First-principles data

r2SCAN+D3(BJ) predicts that CaMgTi4O10 (Amm2) has a unit cell volume of 439.1 Å³, a number of atoms in the cell of 32 and a volume per atom of 13.72 Å³.
optB88-vdW gives RuRhZnSn (F-43m) a unit cell volume of 251.3 Å³, a number of formula units Z of 4 and a volume per atom of 15.70 Å³.
r²SCAN predicts that AcSc11Al12N24 (Pm) has a unit cell volume of 601.0 Å³, a number of formula units Z of 1 and a volume per atom of 12.52 Å³.
r²SCAN gives MgHgTe2 (Amm2) a unit cell volume (16 atoms) of 553.9 Å³.
r2SCAN+rVV10 gives CsBa3Cu3P3 (R3m) a unit cell volume (hexagonal axes, 30 atoms) of 846.0 Å³.
r²SCAN predicts that NaCuSe (P4/nmm) has a unit cell volume (Z = 2) of 112.1 Å³.
r2SCAN+U predicts that KNiMoF6 (F-43m) has a unit cell volume of 535.3 Å³ and a number of atoms in the cell of 36.
r2SCAN+rVV10 predicts that Ru3As2 (P2/m) has a unit cell volume (75 atoms) of 1140 Å³ and a volume per atom of 15.20 Å³.
RPBE predicts that cuprous oxide (Pn-3m) has a unit cell volume (6 atoms) of 82.35 Å³.
GGA-PBE predicts that platinum has a unit cell volume of 62.59 Å³, a number of atoms in the cell of 4 and a volume per atom of 15.65 Å³.
MACE-MPA-0 (machine-learned potential) predicts that CdLaPd2 (R-3m) has a unit cell volume (hexagonal axes) of 272.7 Å³ and a number of atoms in the cell of 12.
GGA-PBE gives cubic PbTiO3 (Pm-3m) a unit cell volume (5 atoms) of 62.27 Å³.
PET-OMAD-S (machine-learned potential) gives Pd5Ag4 (C2/m) a unit cell volume of 277.9 Å³, a number of formula units Z of 2 and a volume per atom of 15.44 Å³.
r²SCAN predicts that In3Al4NAs6 (R3m) has a unit cell volume (hexagonal axes, 42 atoms) of 979.4 Å³ and a volume per atom of 23.32 Å³.
r²SCAN gives ZrNb7 (P4/mmm) a unit cell volume of 149.3 Å³ and a number of formula units Z of 1.
LDA predicts that alpha-germanium monosulfide has a unit cell volume of 150.9 Å³ and a number of formula units Z of 4.